| formula | space group | method | volume of the conventional unit cell [Å³] | number of formula units Z |
|---|---|---|---|---|
| Eu3Zn6AsP5 | P31m | MACE-MPA-0 (machine-learned potential) | 303.0 | 1 |